crystal, symmetry, functional, remark, result
Hf2Nb5Te2, I4/mmm, r2SCAN+rVV10, -, unit cell volume (18 atoms) 382.1 Å³
BaLaPd2P2, P-3m1, r2SCAN+SOC, -, unit cell volume 136.6 Å³; number of formula units Z 1
Na2AuNbO4, P-6m2, PBE, -, unit cell volume 123.8 Å³; number of formula units Z 1
CaBe2P2, P-3m1, HSE06, -, unit cell volume (Z = 1) 79.70 Å³
SrLuTcH6, R3m, r²SCAN, -, "unit cell volume (hexagonal axes, 54 atoms) 605.3 Å³"
La2MnAlO6, C2/m, r2SCAN+U, -, unit cell volume 232.0 Å³; number of formula units Z 2
Rh2NiCuAl4, Amm2, PBEsol, -, unit cell volume (Z = 2) 204.6 Å³
C6H4BBrO2, C2/c, PET-OMAD-S+D3(BJ) (machine-learned potential), -, unit cell volume (56 atoms) 631.1 Å³
hcp Rh, P6_3/mmc, PBE, -, unit cell volume 28.38 Å³; number of atoms in the cell 2
TaCrSi3C5, P3m1, r²SCAN, -, unit cell volume (10 atoms) 113.3 Å³; volume per atom 11.33 Å³
CuScTi11O24, P2_1/m, r2SCAN+U, -, unit cell volume 850.3 Å³; number of atoms in the cell 74
Ca2FeO3Cl, P4/nmm, PBE+D3(BJ), -, unit cell volume (14 atoms) 197.7 Å³; volume per atom 14.12 Å³
Bi2S3, P2_1/c, rVV10, doubtful: it relaxed to a cell whose proportions differ from the given one's by over 8%, unit cell volume 528.7 Å³; number of formula units Z 4
CsHIF7, P-1, r²SCAN, -, unit cell volume (20 atoms) 331.7 Å³
KAgTa2O6, R32, PBE, doubtful, "unit cell volume (hexagonal axes, Z = 3) 380.6 Å³"
ScNbO4, P-4m2, PBE, -, unit cell volume (6 atoms) 65.02 Å³